First-principles data

Q: What does DFT-r2SCAN give for BaPtAg2 (R3m)?
A: The electrons per atom (filled shells, Ba 5p) is 6.0, the band centre from the Fermi level (filled shells, Ba 5p) is -13.87 eV, the electrons per atom (filled shells, Pt 5d) is 9.4, the band centre from the Fermi level (filled shells, Pt 5d) is -2.34 eV, the electrons per atom (filled shells, Ag 4d) is 9.9 and the band centre from the Fermi level (filled shells, Ag 4d) is -4.73 eV.

Q: What does DFT-r2SCAN give for BaRuIrSi<sub>2</sub> (I-4m2, no. 119)?
A: The shear modulus is 60.8 GPa, the Young's modulus is 145 GPa, the Poisson ratio is 0.19, the density is 7.94 g/cm³, the hydrostatic bulk modulus is 65.8 GPa and the universal anisotropy index is 1.3.

Q: What does DFT-r2SCAN give for La<sub>3</sub>Mg (C2/m, no. 12)?
A: The interband ε2 (0.5 eV) is 99, the interband ε2 (0.75 eV) is 72, the interband ε2 (1 eV) is 53, the interband ε2 (1.25 eV) is 41, the interband ε2 (1.5 eV) is 35 and the interband ε2 (2 eV) is 22.

Q: What does r2SCAN+rVV10 give for TiSi<sub>2</sub>(001) [Fddd]/HfS<sub>2</sub>(0001) [P-3m1] (remark: this method failed a lab check: work of separation)?
A: The work of separation is 0.79 J/m².

Q: What does DFT-PBEsol give for MoRh2Zn (Pmmm) (remark: without LO-TO splitting)?
A: The highest zone-center phonon is 251 cm⁻¹.

Q: What does DFT-r2SCAN give for Hf2CuAs (P21/m)?
A: The mean interband ε2 from 800 to 2500 nm is 22.

Q: What does TASK give for B3AlN2As2 (Pm)?
A: The theoretical smallest direct gap is 0.455 eV.

Q: What does DFT-PBEsol give for InAlPSb (R3m, no. 160)?
A: The lowest optical phonon at the zone centre (negative if imaginary) is 49.71 cm⁻¹.